First-principles data

ordered HgSn0.5Ge0.5P2 in I-4, #82 by OFR2 -> cell volume (16 atoms) 379.5 Å³
Ba2InNbO6 in Fm-3m by DFT-r2SCAN -> unit cell volume 573.2 Å³, number of atoms in the cell 40
tetragonal iron hemiboride by MACE-MPA-0 (machine-learned potential) -> volume of the unit cell (Z = 4) 108.3 Å³
TaPt5 in P2/m, #10 by DFT-PBEsol -> unit-cell volume (6 atoms) 91.80 Å³, volume per atom 15.30 Å³
In (indium metal) in I4/mmm, #139 by DFT-PBEsol -> unit-cell volume (2 atoms) 51.19 Å³
Lu2S3 in Ia-3 by DFT-r2SCAN -> volume of the conventional unit cell 1913 Å³, number of formula units Z 16
In4GaAs4Sb in R3m, #160 by SevenNet-l3i5 (machine-learned potential) -> conventional cell volume (hexagonal axes) 894.7 Å³, number of formula units Z 3
rocksalt calcium monotelluride by r2SCAN+rVV10 -> conventional cell volume (Z = 4) 255.8 Å³
high-pressure δ-vanadia by PET-OMAD-S (machine-learned potential) -> volume of the unit cell (Z = 4) 283.0 Å³
Zn2V2O7 (zinc pyrovanadate) in P-1, #2 by DFT-r2SCAN -> unit cell volume (Z = 2) 271.5 Å³, volume per atom 12.34 Å³
Zr2Ni12Si7 in P-3, #147 by DFT-HSE06 -> volume of the conventional unit cell (Z = 1) 254.5 Å³
NbP2 (niobium diphosphide) in C2/m, #12 by TM -> cell volume 188.3 Å³, number of atoms in the cell 12